| Compound | Space group | Case | Theory | Remark | Result |
|---|---|---|---|---|---|
| Fm-3m Ag(100) on P4/nmm NdSF(001) | - | - | r2SCAN+rVV10 with HSE06 band edges | this method failed a lab check: a barrier's change between two metals on one substrate; 4f levels left out | Φ_Bn -0.0333 eV; Φ_Bp 2.09 eV |
| cubic Cl6Cs2HgSr | Fm-3m, no. 225 | - | r2SCAN+rVV10 shifted to the HSE06 gap | - | long-wavelength index of refraction 1.72; optical permittivity ε_opt 2.96; optical constant n at 589 nm 1.75; Abbe number 34; direct absorption onset at α = 1 μm⁻¹ 4.60 eV; calculated excess of the optical onset over the energy gap 0.43 eV |
| La3PS2 | Immm | - | r2SCAN+rVV10 | - | lightness in the CIE L*a*b* color space 42; CIELAB red-green coordinate a* -8; CIE b* -21; metric chroma C*_ab 22 |
| tetragonal AsNbO5 | P4/n, no. 85 | native arsenic interstitial (As_{i}) | r2SCAN with HSE06 band edges | further charges may be stable | transition level (3+/5+) above E_v 2.39 eV; transition level (3+/5+) below E_c 2.44 eV; transition level (+/3+) above E_v 3.52 eV; transition level (+/3+) below E_c 1.32 eV |
| Ba3MgSi2 | Ibam | - | DFT-r2SCAN | - | modulus of rigidity (G) 15.8 GPa; Young's modulus (Y) 39.5 GPa; Poisson ratio 0.25; volumetric mass density 3.92 g/cm³; bulk modulus (K) 25.9 GPa; universal elastic anisotropy (A_U) 0.62 |
| tetragonal CuGa4Ir3La2 | P-4m2, no. 115 | biaxially strained by -2% in the (110) plane | DFT-HSE06 | - | volume 18.9 Å³/atom |
| a-As0.54Te0.46 | - | - | DFT-HSE06 | a learned potential made the glass | calculated gap without tail states 1.340 eV |
| monoclinic N6Na2O6Zr9 | C2/m, no. 12 | - | DFT-r2SCAN | - | volume 12.8 Å³/atom |